Calculated properties

We ran r2SCAN on chalcopyrite MgSnAs2 and found that its cell volume is 441.9 Å³ and its number of atoms in the cell is 16.
When CaMn2NP [Cmcm] is calculated with r2SCAN (remark: doubtful), the volume of the conventional unit cell (Z = 4) is 274.3 Å³ and the volume per atom is 13.71 Å³.
We ran BEEF-vdW on La2Pd3 [Immm] and found that its unit-cell volume is 235.1 Å³, its number of formula units Z is 2 and its volume per atom is 23.51 Å³.
We ran r2SCAN+rVV10 on Fe2SeS2 [P1] and found that its cell volume V (20 atoms) is 311.0 Å³ and its volume per atom is 15.55 Å³.
When NbSiSe [P4/nmm] is calculated with rev-vdW-DF2, the cell volume is 110.2 Å³ and the number of atoms in the cell is 6.
When Co4GeSi3 [R3] is calculated with GFN1-xTB (tight binding), the unit cell volume (hexagonal axes) is 278.1 Å³ and the number of formula units Z is 3.
When BaCeO3 [Pnma] is calculated with r2SCAN, the cell volume (Z = 4) is 343.0 Å³.
When CdO [P6_3mc] is calculated with MACE-MPA-0 (machine-learned potential), the volume of the unit cell (Z = 4) is 136.6 Å³.
When MgHg2Te3 [Cc] is calculated with r2SCAN+rVV10, the conventional cell volume is 822.2 Å³ and the number of formula units Z is 4.
When AgRa2ReS5O [I4mm] is calculated with OFR2, the volume of the conventional unit cell is 447.8 Å³ and the number of formula units Z is 2.
We ran r2SCAN on Pt5Cu2Si [Pbam] and found that its unit cell volume (Z = 2) is 223.5 Å³.
We ran r2SCAN+rVV10 on Na2CdGeSe4 [I-42m] and found that its unit cell volume is 453.4 Å³, its number of atoms in the cell is 16 and its volume per atom is 28.34 Å³.